Calculated properties

Crystal & Symmetry & Functional & Result \\
\hline
CdMn2SnCl8 & P2/m & r2SCAN+U+rVV10 & V$_{zz}$(Sn) -1.89 ×10²¹ V/m²; EFG asymmetry (Sn) 0.30 \\
Cs$_4$CuSb$_2$Cl$_{12}$ & C2/m & r2SCAN+U+rVV10 & V$_{zz}$(Cu) -9.45 ×10²¹ V/m²; EFG asymmetry (Cu) 0.01; unsigned quadrupole coupling constant (QCC) of Cu 50.3 MHz; highest zero-field quadrupole resonance frequency of the Cu nuclei 25.1 MHz; V$_{zz}$(Sb) -7.44 ×10²¹ V/m²; EFG asymmetry (Sb) 0.40 \\
C$_{18}$H$_{14}$ClP & P$\bar{1}$ & r2SCAN+rVV10 & V$_{zz}$(P) -12.8 ×10²¹ V/m²; EFG asymmetry (P) 0.08; V$_{zz}$(Cl) 34.1 ×10²¹ V/m²; EFG asymmetry (Cl) 0.12; unsigned quadrupole coupling constant (QCC) of Cl 67.3 MHz; highest zero-field quadrupole resonance frequency of the Cl nuclei 33.7 MHz \\
Tl$_2$ScPaTe$_4$ & P2/m & r2SCAN+rVV10 & V$_{zz}$(Sc) -0.58 ×10²¹ V/m²; EFG asymmetry (Sc) 0.29; unsigned quadrupole coupling constant (QCC) of Sc 3.09 MHz; highest zero-field quadrupole resonance frequency of the Sc nuclei 0.656 MHz \\
C5H9AuBr3N & Pnma & r2SCAN+rVV10 & V$_{zz}$(N) -0.93 ×10²¹ V/m²; unsigned quadrupole coupling constant (QCC) of N 0.460 MHz; highest zero-field quadrupole resonance frequency of the N nuclei 0.364 MHz \\
Ba6CeO8 & Fm-3m & r2SCAN & V$_{zz}$(Ba) 13.6 ×10²¹ V/m²; EFG asymmetry (Ba) 0.75; unsigned quadrupole coupling constant (QCC) of Ba 77.9 MHz; highest zero-field quadrupole resonance frequency of the Ba nuclei 42.5 MHz; V$_{zz}$(Ce) 0.00 ×10²¹ V/m² \\
YInSnCl$_6$ & P312 & r2SCAN+rVV10 & V$_{zz}$(Sn) 1.83 ×10²¹ V/m²; EFG asymmetry (Sn) 0.00; V$_{zz}$(Cl) -5.23 ×10²¹ V/m²; EFG asymmetry (Cl) 0.43; unsigned quadrupole coupling constant (QCC) of Cl 10.3 MHz; highest zero-field quadrupole resonance frequency of the Cl nuclei 5.32 MHz \\
BaCaV$_2$O$_7$ & Pnma & r2SCAN & V$_{zz}$(Ba) 8.80 ×10²¹ V/m²; EFG asymmetry (Ba) 0.70; unsigned quadrupole coupling constant (QCC) of Ba 50.2 MHz; highest zero-field quadrupole resonance frequency of the Ba nuclei 27.1 MHz; V$_{zz}$(Ca) 4.19 ×10²¹ V/m²; EFG asymmetry (Ca) 0.51 \\